Calculated properties

compound & symmetry & theory & Co 3d projected DOS at the Fermi level (states/eV per Co atom) & Zn 3d projected DOS at the Fermi level (states/eV per Zn atom) & Ge 4s projected DOS at the Fermi level (states/eV per Ge atom) & Ge 4p projected DOS at the Fermi level (states/eV per Ge atom) & B 2p projected DOS at the Fermi level (states/eV per B atom) \\
\hline
Co$_5$Zn$_2$GeB$_2$ & P4/mbm & r2SCAN & 0.33 & 0.008 & 0.002 & 0.084 & 0.061 \\